First-principles data

Formula & Space group & Functional & Result \\
\hline
Fe12GaSi3 & R-3m & DFT (r2SCAN) & mean atoms-in-molecules (AIM) charge on Fe 0.05 e; mean atoms-in-molecules (AIM) charge on Ga -0.02 e; mean atoms-in-molecules (AIM) charge on Si -0.17 e \\
ordered NaBr$_{0.8}$Cl$_{0.2}$ & Immm, orthorhombic & r2SCAN+rVV10 & mean atoms-in-molecules (AIM) charge on Na 0.87 e; mean atoms-in-molecules (AIM) charge on Br -0.87 e; mean atoms-in-molecules (AIM) charge on Cl -0.89 e \\
FeC$_6$N$_2$H$_4$Br$_2$ & Pmc2$_1$, orthorhombic & r2SCAN+rVV10 & mean atoms-in-molecules (AIM) charge on Fe 1.35 e; mean atoms-in-molecules (AIM) charge on C 0.36 e; mean atoms-in-molecules (AIM) charge on N -1.34 e; mean atoms-in-molecules (AIM) charge on H 0.11 e; mean atoms-in-molecules (AIM) charge on Br -0.63 e \\
NaGaHfBr$_6$ & P$\bar{3}$1c, trigonal & r2SCAN+rVV10 & mean atoms-in-molecules (AIM) charge on Na 0.87 e; mean atoms-in-molecules (AIM) charge on Ga 0.72 e; mean atoms-in-molecules (AIM) charge on Hf 2.32 e; mean atoms-in-molecules (AIM) charge on Br -0.65 e \\
NiTiTeO₆ & P3̄1c & r2SCAN+U & mean atoms-in-molecules (AIM) charge on Ni 1.45 e; mean atoms-in-molecules (AIM) charge on Ti 2.39 e; mean atoms-in-molecules (AIM) charge on Te 3.43 e; mean atoms-in-molecules (AIM) charge on O -1.21 e \\
Zr4InGeC2 & P-6m2 & DFT (r2SCAN) & mean atoms-in-molecules (AIM) charge on Zr 1.64 e; mean atoms-in-molecules (AIM) charge on In -0.96 e; mean atoms-in-molecules (AIM) charge on Ge -1.16 e; mean atoms-in-molecules (AIM) charge on C -2.21 e \\
Zn$_8$GaAl$_6$ & P$\bar{3}$, trigonal & DFT (r2SCAN) & mean atoms-in-molecules (AIM) charge on Zn -0.43 e; mean atoms-in-molecules (AIM) charge on Ga -0.16 e; mean atoms-in-molecules (AIM) charge on Al 0.60 e \\
ZrTi$_2$Pd$_8$ & C2/m, monoclinic & DFT (r2SCAN) & mean atoms-in-molecules (AIM) charge on Zr 1.79 e; mean atoms-in-molecules (AIM) charge on Ti 1.55 e; mean atoms-in-molecules (AIM) charge on Pd -0.61 e \\
DyCr$_4$Al$_8$ & I4/mmm, tetragonal & DFT (r2SCAN) & mean atoms-in-molecules (AIM) charge on Dy 1.48 e; mean atoms-in-molecules (AIM) charge on Cr -0.52 e; mean atoms-in-molecules (AIM) charge on Al 0.08 e \\
Hf$_2$RhPt & Cmcm, orthorhombic & DFT (r2SCAN) & mean atoms-in-molecules (AIM) charge on Hf 1.78 e; mean atoms-in-molecules (AIM) charge on Rh -1.40 e; mean atoms-in-molecules (AIM) charge on Pt -2.17 e \\
Mg3In2F8 & C2/m & r2SCAN+rVV10 & mean atoms-in-molecules (AIM) charge on Mg 1.79 e; mean atoms-in-molecules (AIM) charge on In 0.89 e; mean atoms-in-molecules (AIM) charge on F -0.89 e \\
Ca2InSn & P21/m & DFT (r2SCAN) & mean atoms-in-molecules (AIM) charge on Ca 1.37 e; mean atoms-in-molecules (AIM) charge on In -1.16 e; mean atoms-in-molecules (AIM) charge on Sn -1.58 e \\
BaNb$_2$F$_{12}$ & P1, triclinic & DFT (r2SCAN) & mean atoms-in-molecules (AIM) charge on Ba 1.80 e; mean atoms-in-molecules (AIM) charge on Nb 3.15 e; mean atoms-in-molecules (AIM) charge on F -0.67 e \\
MnNi$_{12}$Si$_3$ & P4/mmm, tetragonal & DFT (r2SCAN) & mean atoms-in-molecules (AIM) charge on Mn 0.69 e; mean atoms-in-molecules (AIM) charge on Ni -0.17 e; mean atoms-in-molecules (AIM) charge on Si 0.44 e \\
V2Mo5 & C2/m & DFT (r2SCAN) & mean atoms-in-molecules (AIM) charge on V 0.70 e; mean atoms-in-molecules (AIM) charge on Mo -0.28 e \\
Pd12Ag3Sb & P4/mmm & DFT (r2SCAN) & mean atoms-in-molecules (AIM) charge on Pd -0.10 e; mean atoms-in-molecules (AIM) charge on Ag 0.16 e; mean atoms-in-molecules (AIM) charge on Sb 0.72 e \\
LaRhCuAl$_5$ & Imm2, orthorhombic & DFT (r2SCAN) & mean atoms-in-molecules (AIM) charge on La 1.47 e; mean atoms-in-molecules (AIM) charge on Rh -4.13 e; mean atoms-in-molecules (AIM) charge on Cu -2.79 e; mean atoms-in-molecules (AIM) charge on Al 1.09 e \\
CaCuAs & P6$_3$/mmc, hexagonal & DFT (r2SCAN) & mean atoms-in-molecules (AIM) charge on Ca 1.44 e; mean atoms-in-molecules (AIM) charge on Cu -0.14 e; mean atoms-in-molecules (AIM) charge on As -1.30 e \\
Ba$_2$YS$_3$ & C2/m, monoclinic & r2SCAN+rVV10 & mean atoms-in-molecules (AIM) charge on Ba 1.30 e; mean atoms-in-molecules (AIM) charge on Y 1.95 e; mean atoms-in-molecules (AIM) charge on S -1.52 e \\
Sr$_2$CaMoN$_4$ & Pmn2$_1$, orthorhombic & DFT (r2SCAN) & mean atoms-in-molecules (AIM) charge on Sr 1.47 e; mean atoms-in-molecules (AIM) charge on Ca 1.49 e; mean atoms-in-molecules (AIM) charge on Mo 2.17 e; mean atoms-in-molecules (AIM) charge on N -1.65 e \\
CaCu$_5$Ga$_7$ & Imm2, orthorhombic & DFT (r2SCAN) & mean atoms-in-molecules (AIM) charge on Ca 1.32 e; mean atoms-in-molecules (AIM) charge on Cu -0.23 e; mean atoms-in-molecules (AIM) charge on Ga -0.02 e \\
Y5GeSe4 & Immm & DFT (r2SCAN) & mean atoms-in-molecules (AIM) charge on Y 1.72 e; mean atoms-in-molecules (AIM) charge on Ge -2.16 e; mean atoms-in-molecules (AIM) charge on Se -1.61 e \\
Yb$_3$Rh$_2$H$_{12}$ & P$\bar{3}$m1, trigonal & DFT (r2SCAN) & mean atoms-in-molecules (AIM) charge on Yb 1.59 e; mean atoms-in-molecules (AIM) charge on Rh -0.02 e; mean atoms-in-molecules (AIM) charge on H -0.39 e \\
LaMg2Sn & P4/mmm & DFT (r2SCAN) & mean atoms-in-molecules (AIM) charge on La 1.00 e; mean atoms-in-molecules (AIM) charge on Mg 0.57 e; mean atoms-in-molecules (AIM) charge on Sn -2.14 e \\
CaGa$_2$Se$_4$ (calcium selenogallate) & I422, tetragonal & r2SCAN+rVV10 & mean atoms-in-molecules (AIM) charge on Ca 1.56 e; mean atoms-in-molecules (AIM) charge on Ga 1.07 e; mean atoms-in-molecules (AIM) charge on Se -0.92 e \\
CuTa$_4$Te$_4$Se$_4$ & F$\bar{4}$3m, cubic & DFT (r2SCAN) & mean atoms-in-molecules (AIM) charge on Cu 0.19 e; mean atoms-in-molecules (AIM) charge on Ta 1.43 e; mean atoms-in-molecules (AIM) charge on Te -0.61 e; mean atoms-in-molecules (AIM) charge on Se -0.87 e \\
Mn$_3$Cr$_3$Ti$_2$O$_{16}$ & P1, triclinic & r2SCAN+U & mean atoms-in-molecules (AIM) charge on Mn 2.00 e; mean atoms-in-molecules (AIM) charge on Cr 2.07 e; mean atoms-in-molecules (AIM) charge on Ti 2.40 e; mean atoms-in-molecules (AIM) charge on O -1.06 e \\
Zr2TiN & Immm & DFT (r2SCAN) & mean atoms-in-molecules (AIM) charge on Zr 0.79 e; mean atoms-in-molecules (AIM) charge on Ti 0.52 e; mean atoms-in-molecules (AIM) charge on N -2.11 e \\
CaPbMnSe$_3$ & Cmcm, orthorhombic & r2SCAN+rVV10 & mean atoms-in-molecules (AIM) charge on Ca 1.48 e; mean atoms-in-molecules (AIM) charge on Pb 1.03 e; mean atoms-in-molecules (AIM) charge on Mn 0.99 e; mean atoms-in-molecules (AIM) charge on Se -1.17 e \\
Hf$_2$ZrIrAu$_2$Al$_3$ & Amm2, orthorhombic & DFT (r2SCAN) & mean atoms-in-molecules (AIM) charge on Hf 1.74 e; mean atoms-in-molecules (AIM) charge on Zr 1.69 e; mean atoms-in-molecules (AIM) charge on Ir -4.24 e; mean atoms-in-molecules (AIM) charge on Au -2.99 e; mean atoms-in-molecules (AIM) charge on Al 1.68 e \\
ScAl$_2$CON & R$\bar{3}$m, rhombohedral & DFT (r2SCAN) & mean atoms-in-molecules (AIM) charge on Sc 1.95 e; mean atoms-in-molecules (AIM) charge on Al 2.44 e; mean atoms-in-molecules (AIM) charge on C -2.82 e; mean atoms-in-molecules (AIM) charge on O -1.51 e; mean atoms-in-molecules (AIM) charge on N -2.50 e \\
Y4NiGa3 & Pmm2 & DFT (r2SCAN) & mean atoms-in-molecules (AIM) charge on Y 1.54 e; mean atoms-in-molecules (AIM) charge on Ni -1.63 e; mean atoms-in-molecules (AIM) charge on Ga -1.51 e \\